Calculations on Sr2Pd3SnAs4 (P-4m2) with r2SCAN yield a mean Bader effective charge QB of Sr of 1.44 e, a mean Bader effective charge QB of Pd of -0.42 e, a mean Bader effective charge QB of Sn of 0.42 e and a mean Bader effective charge QB of As of -0.51 e.
With r2SCAN, we obtain for CrV4Se8 (F-43m) a mean Bader effective charge QB of Cr of 1.14 e, a mean Bader effective charge QB of V of 1.39 e and a mean Bader effective charge QB of Se of -0.84 e.
Calculations on lanthanum palladium germanide (La4Pd3Ge) (Pmm2) with r2SCAN yield a mean Bader effective charge QB of La of 1.39 e, a mean Bader effective charge QB of Pd of -1.37 e and a mean Bader effective charge QB of Ge of -1.44 e.
With r²SCAN+rVV10, we obtain for SbTe3 (P4/mmm) a mean Bader effective charge QB of Sb of 0.30 e and a mean Bader effective charge QB of Te of -0.10 e.
With r2SCAN, we obtain for Mg5Pd2 (Ibam) a mean Bader effective charge QB of Mg of 1.45 e and a mean Bader effective charge QB of Pd of -3.63 e.
Calculations on SrCoAs2O7 (P21/c) with r²SCAN+U yield a mean Bader effective charge QB of Sr of 1.71 e, a mean Bader effective charge QB of Co of 1.43 e, a mean Bader effective charge QB of As of 2.82 e and a mean Bader effective charge QB of O of -1.26 e.
Calculations on intermetallic La3Pt4Ga2 (C2/m) with r2SCAN yield a mean Bader effective charge QB of La of 1.54 e, a mean Bader effective charge QB of Pt of -1.28 e and a mean Bader effective charge QB of Ga of 0.25 e.
With r2SCAN, we obtain for lithium europium iron nitride (LiEu2Fe2N3) (C2/c) a mean Bader effective charge QB of Li of 0.84 e, a mean Bader effective charge QB of Eu of 1.44 e, a mean Bader effective charge QB of Fe of 0.57 e and a mean Bader effective charge QB of N of -1.62 e.